Crystal & Symmetry & Case & Functional & Remark & Result \\
\hline
AlBa2SiP & No. 11 & - & r²SCAN+rVV10 & - & convex hull distance ΔE_hull 80 meV atom⁻¹; E_coh per atom 4.08 eV atom⁻¹; crystal density 3.73 g/cm3 \\
NaPb2IO6 & Fm-3m & - & DFT (r2SCAN) & - & calculated smallest direct gap 3.43 eV; calculated electronic band gap E_g with SOC included 3.03 eV \\
Zn2Cd3SeTe4 (11-20) surface & No. 160 & 6.6 Å film & DFT (r2SCAN) & - & surface EA 3.62 eV \\
amorphous Ge7Se62Te31 & - & - & r²SCAN+rVV10 & a learned potential made the glass; this method failed its lab check; its conductivities tend to be low & κ_AF(600 K) 0.135 W/m-K \\